First-principles data

When hexagonal SrPdAs (P6_3/mmc, No. 194) is calculated with LDA, the unit cell volume is 134.6 Å³, the number of formula units Z is 2 and the volume per atom is 22.44 Å³.
We ran LDA on rutile (TiO2) and found that its unit-cell volume is 60.63 Å³ and its number of atoms in the cell is 6.
When CsCl-type LaHg is calculated with PBEsol (remark: doubtful), the conventional cell volume is 56.95 Å³, the number of formula units Z is 1 and the volume per atom is 28.47 Å³.
We ran r2SCAN on tetragonal HgBe3Te4 (I-42m, No. 121) and found that its cell volume (16 atoms) is 405.9 Å³.
When cubic LiCu3TiSe4 (P-43m, No. 215) is calculated with PBE, the unit-cell volume is 190.4 Å³ and the number of atoms in the cell is 9.
We ran r2SCAN on tetragonal LiSmW2O8 (I-4, No. 82) and found that its unit cell volume (Z = 2) is 303.8 Å³ and its volume per atom is 12.66 Å³.
We ran PBEsol on bct Sn (I4/mmm, No. 139) and found that its cell volume (2 atoms) is 52.76 Å³.
When hexagonal Fe3AlGe2 (P6/mmm, No. 191) is calculated with r2SCAN, the unit-cell volume (Z = 2) is 176.0 Å³.